Calculated properties

r2SCAN+rVV10 predicts that BaSr2Ge4Se (I4/mcm, No. 140) has a volume of the conventional unit cell (Z = 4) of 905.9 Å³.
r2SCAN gives CuMg2InSe4 (I-4) a unit cell volume of 407.2 Å³ and a number of atoms in the cell of 16.
r2SCAN gives trirutile LiTaWO6 a unit cell volume (18 atoms) of 203.0 Å³.
r2SCAN predicts that YCo4B4 (P42/nmc) has a unit cell volume of 173.2 Å³ and a number of formula units Z of 2.
r2SCAN gives Mg2CdSe3 (C2/m) a unit-cell volume of 512.8 Å³, a number of atoms in the cell of 24 and a volume per atom of 21.37 Å³.
PET-OMat-S (machine-learned potential) gives Zr2Si (I4/mcm) a unit cell volume (Z = 4) of 233.7 Å³ and a volume per atom of 19.47 Å³.
r2SCAN+U predicts that Rb2CeCuF8 (P-1, No. 2) has a unit-cell volume of 196.8 Å³ and a number of atoms in the cell of 12.
TM predicts that LiCuIn2Te4 (I-42m, No. 121) has a cell volume V (Z = 2) of 491.6 Å³.
HSE06 predicts that PbBi3Ge5O14(AsO4) (P1, No. 1) has a unit cell volume (56 atoms) of 876.4 Å³ and a volume per atom of 15.65 Å³.
PBE gives ordered NbAs0.5P0.5 (Imm2, No. 44) a unit-cell volume of 404.9 Å³, a number of atoms in the cell of 24 and a volume per atom of 16.87 Å³.
r2SCAN+rVV10 predicts that SrPb(BO3)2 (R-3, No. 148) has a volume of the conventional unit cell (hexagonal axes) of 374.7 Å³ and a number of formula units Z of 3.
MACE-MPA-0 (machine-learned potential) predicts that Ni2GaS3 (Cm) has a cell volume (24 atoms) of 421.9 Å³.